Simulation summary

TeSe5 in C2, Se vacancy, site 4c at 0.11 0.61 0.34
functional: r2SCAN+rVV10 with HSE06 band edges
remark: further charges may be stable
ZPL energy for hole capture by the -2 charge state: 0.76 eV